Calculated properties

Q: What does r²SCAN give for VCaS2 in R-3m, no. 166?
A: The volume of the conventional unit cell (hexagonal axes, 12 atoms) is 229.1 Å³.